First-principles data

amorphous Ti43Nb29Si28 oxide was studied in r2SCAN+rVV10 (remark: a learned potential made the glass), where its Cahill-Pohl minimum thermal conductivity at 300 K equals 1.0 W/m·K, its high-temperature limit of the Cahill-Pohl minimum thermal conductivity equals 1.2 W/m·K, its P-wave velocity VP equals 5.42 km/s and its transverse sound velocity vt equals 3.05 km/s.
Within r2SCAN+rVV10, Si0.66Ca0.34O1.49N0.11 glass (remark: a learned potential made the glass) is found to have a Cahill-Pohl minimum thermal conductivity at 300 K of 1.0 W/m·K, a high-temperature limit of the Cahill-Pohl minimum thermal conductivity of 1.2 W/m·K, a P-wave velocity VP of 5.65 km/s and a transverse sound velocity vt of 3.17 km/s.